First-principles data

| Compound | Symmetry | Case | Functional | Result |
|---|---|---|---|---|
| AgMg2AlTe4 | I-42m | - | full matrix elements in PBEsol, on HSE06's bands | electron mobility from full matrix elements 630 cm²/(V s) |
| K2PdO2 (potassium palladium oxide) | #71 | - | full matrix elements in PBEsol, on HSE06's bands | electron mobility from full matrix elements 2 cm²/(V s) |
| wurtzite BeO | - | carriers: electrons | full matrix elements in PBEsol, on HSE06's bands | electron mobility from full matrix elements 450 cm²/(V s) |
| ordered Mg0.2Cd0.8S | #82 | - | full matrix elements in PBEsol, on HSE06's bands | electron mobility from full matrix elements 310 cm²/(V s) |
| Sc2TeSe2 | #71 | - | full matrix elements in PBEsol, on HSE06's bands | electron mobility from full matrix elements 75 cm²/(V s); hole mobility from full matrix elements 300 cm²/(V s) |